Simulation summary

Ti45Se16 in C2/m was studied in r2SCAN, where its Fermi-level density of states equals 0.71 per eV per atom. V2WO7 in P21/c was studied in r2SCAN+U, where its ΔEf equals -2.33 eV atom⁻¹. Within r2SCAN, Ga2Zn2Hf in Cmcm is found to have an interband imaginary permittivity ε″ at 3 eV of 23 and an interband imaginary permittivity ε″ at 5 eV of 9.6. NpTl2Cl4F2 in C2/m was studied in HSE06, where its calculated E_gap equals 3.54 eV. Within r2SCAN, a dilute Se solute in ZrPdCuSi2 in I-4m2 (remark: it replaces Si; with a chemical potential of -0.35 eV for the replaced atom) is found to have a solution energy relative to the elemental solute of 1.09 eV. Holes in Ba2InTaO6 in Fm-3m was studied in r2SCAN + spin-orbit coupling, where its absolute Seebeck coefficient S(T = 300 K) at doping level N = 1e+18 cm⁻³ equals 748 μV K⁻¹, its absolute Seebeck coefficient S(T = 300 K) at doping level N = 1e+19 cm⁻³ equals 550 μV K⁻¹, its absolute Seebeck coefficient S(T = 300 K) at doping level N = 1e+20 cm⁻³ equals 353 μV K⁻¹ and its absolute Seebeck coefficient S(T = 300 K) at doping level N = 1e+21 cm⁻³ equals 166 μV K⁻¹. Ru2Y2Si2B in C2/m was studied in r2SCAN, where its compression modulus equals 129 GPa. FeAl3Si2(100) [Pbcn] on top of ZrO2(110) [P21/c] was studied in r2SCAN+rVV10 (remark: this method failed a lab check: work of separation), where its work of separation (WoS) equals 1.56 J/m^2.